Task: estimate the hybrid DFT (HSE06) result for Al₃N₅Zn₃ (space group R3m).
Answer: unit cell volume (hexagonal axes) 362.0 Å³ and number of formula units Z 3

Task: estimate the DFT (r2SCAN) result for WMoNiP3 (space group C2/m).
Answer: unit cell volume 336.2 Å³ and number of formula units Z 4

Task: estimate the r2SCAN+rVV10 result for AsKMn (space group P4/nmm).
Answer: unit-cell volume (Z = 2) 145.2 Å³ and volume per atom 24.20 Å³

Q: What does r2SCAN+rVV10 give for Ge₃Y₂Zn₆ (space group P6̄2m)?
A: The unit cell volume (11 atoms) is 193.4 Å³.

Q: What does r2SCAN+rVV10 give for Pd2AuBi (space group P4/mmm)?
A: The unit cell volume is 72.44 Å³ and the number of formula units Z is 1.

Q: What does PET-OMAD-S (machine-learned potential) give for CuAl2CGe (space group P3m1)?
A: The unit cell volume is 72.52 Å³ and the number of atoms in the cell is 5.

Q: What does SevenNet-l3i5 (machine-learned potential) give for CoIr₂Si₄ (space group C2/m)?
A: The unit-cell volume (14 atoms) is 195.9 Å³.

Task: estimate the DFT (r2SCAN) result for ZrCuGa (space group P-6m2).
Answer: unit cell volume 99.03 Å³, number of formula units Z 2 and volume per atom 16.50 Å³